Calculated properties

HSE06 hybrid DFT run on CsErHgS3 in Cmcm (remark: 4f levels left out) finished: calculated band-gap energy = 3.06 eV
HSE06 hybrid DFT run on Ca2O8SeW in P2/c finished: calculated band-gap energy = 5.85 eV
HSE06 hybrid DFT run on CeN4Pu2Th in P2/m finished: calculated band-gap energy = 0.00 eV
optPBE-vdW run on Hf2NbTl in Cmcm finished: calculated band-gap energy = 0.00 eV
HSE06 hybrid DFT run on Cs2F6IrLi in Fm-3m finished: calculated band-gap energy = 4.41 eV
HSE06 hybrid DFT run on Ag3Sc3Se8Sn in R-3m finished: calculated band-gap energy = 0.40 eV
r2SCAN+U+rVV10 run on serpentine Ge2H4Ni3O9 in P31m finished: calculated band-gap energy = 1.98 eV
r2SCAN meta-GGA run on CuNiPtS4 in Imma finished: calculated band-gap energy = 0.00 eV